Simulation summary

In2 Rb1 Se4 Tl1 in P-6m2, no. 187, -1% biaxial strain in the (10-10) plane; HSE06; calculated band gap 1.28 eV
BaSnCu2P2 in P-3m1; HSE06; calculated band gap 0.00 eV
N1 V1(110) surface in I4_1md, no. 109, 5.6 Å film; LDA; calculated band gap 0.00 eV; vs measured: bulk N1 V1 (NaCl type, Fm-3m): band gap 0 eV (a metal, no gap)
SrSiF6·2H2O in C2/m, no. 12; HSE06; calculated band gap 8.02 eV